Simulation summary

compound & symmetry & functional & result \\
\hline
alpha-MnAs & P6$_3$/mmc & MACE-MPA-0 (a learned potential that was trained on PBE), at its own relaxed structure and not DFT's & cell volume (Z = 2) 65.96 Å³ \\
Mg2Sc2Pt3 & R-3m & PET-OMat-S (machine-learned potential) & unit cell volume (hexagonal axes) 397.9 Å³; number of formula units Z 3 \\
TmAgSe2 & P212121 & r2SCAN & cell volume V (16 atoms) 386.1 Å³; volume per atom 24.13 Å³ \\
CdP2 & I4122 & r2SCAN & volume of the conventional unit cell 269.1 Å³; number of atoms in the cell 12; volume per atom 22.42 Å³ \\
K$_4$Sr$_3$BiC$_4$O$_{12}$SeF$_3$ & Pmm2 & rev-vdW-DF2 & unit-cell volume 479.9 Å³; number of formula units Z 1; volume per atom 17.14 Å³ \\
TiV3In2Ge2 & P3m1 & HSE06 & unit cell volume (8 atoms) 140.2 Å³; volume per atom 17.53 Å³ \\
CeBa$_2$F$_8$ & I4/mmm & r2SCAN & volume of the unit cell 439.8 Å³; number of atoms in the cell 22 \\
zinc-blende BiTl & - & PBEsol & volume of the unit cell 321.7 Å³; number of atoms in the cell 8; volume per atom 40.21 Å³ \\
SnSiO$_4$ & I-4 & rSCAN & cell volume 214.0 Å³; number of formula units Z 2 \\
ThSi & Pnma & r2SCAN+rVV10 & unit cell volume 193.4 Å³; number of formula units Z 4 \\
CdPo & F-43m & r2SCAN & volume of the conventional unit cell (Z = 4) 309.2 Å³ \\
TlSCN & R3m & r2SCAN & unit-cell volume (hexagonal axes, Z = 3) 330.4 Å³ \\
BiNaTe$_2$ & R3m & LDA & unit-cell volume (hexagonal axes, Z = 3) 384.7 Å³ \\
In$_3$AuYb$_3$Ge$_2$ & P-62m & PET-OMat-S (machine-learned potential) & unit cell volume (9 atoms) 202.9 Å³ \\
Ti5CoGa4 & P4/mmm & r2SCAN & unit-cell volume (Z = 1) 150.3 Å³ \\
As$_2$Pd & I4/mmm & PBE+D3(BJ) & unit-cell volume 101.9 Å³; number of formula units Z 2 \\
AlTaO4 & Cmmm & PET-OMAD-S (machine-learned potential) & unit cell volume (12 atoms) 123.9 Å³ \\
Ni$_4$MgS$_5$ & P6$_3$/mmc & r2SCAN+rVV10 & cell volume 292.2 Å³; number of formula units Z 2 \\
α-V$_2$O$_5$ & Pmmn & PBEsol & unit-cell volume 177.9 Å³; number of atoms in the cell 14 \\
Zr$_2$N & R-3m & PET-OMAD-S (machine-learned potential) & cell volume (hexagonal axes, Z = 3) 143.5 Å³ \\
CrV$_7$ & I4/mmm & PBEsol & conventional cell volume (Z = 2) 202.7 Å³ \\
FeMnSi$_8$ & Cmmm & PBEsol & unit cell volume (20 atoms) 282.4 Å³; volume per atom 14.12 Å³ \\
RhPtF$_5$ & P2/c & r2SCAN & unit cell volume (14 atoms) 185.4 Å³ \\
PtVSr$_2$O$_6$ & Fm-3m & r2SCAN & volume of the conventional unit cell (Z = 4) 485.7 Å³ \\
SnRhY$_2$ & P2$_1$/m & PET-MAD-S 1.6 (machine-learned potential) & volume of the conventional unit cell 199.1 Å³; number of atoms in the cell 8 \\
Mn$_2$Sr$_3$O$_8$ & R-3m & r2SCAN+U & volume of the unit cell (hexagonal axes, 39 atoms) 534.7 Å³ \\
C$_6$H$_{18}$SSi$_2$ & C2/c & rVV10 & cell volume V 1050 Å³; number of atoms in the cell 108 \\
In$_2$Pd$_9$Ta & I4/mmm & MACE-MPA-0 (machine-learned potential) & volume of the conventional unit cell 778.7 Å³; number of atoms in the cell 48 \\
Pb$_2$IrCoNb$_2$ & P-4m2 & PBEsol & unit-cell volume (Z = 1) 115.1 Å³ \\
AlScO$_3$ & C2/m & rigid-ion Morse (force field) & conventional cell volume 218.0 Å³; number of atoms in the cell 20; volume per atom 10.90 Å³ \\
Ga4Cl7 & R-3m & PBEsol & unit cell volume (hexagonal axes, Z = 6) 1704 Å³; volume per atom 25.81 Å³ \\
Ir$_2$Sr$_4$O$_9$ & P-3m1 & PBEsol & unit cell volume (15 atoms) 215.7 Å³ \\